Calculated properties

| compound | space group | method | remark | total magnetic moment per formula unit [μB] |
|---|---|---|---|---|
| Cr3Ir13 | Amm2, #38 | r²SCAN+rVV10 | doubtful; another spin order may be lower | 5.45 |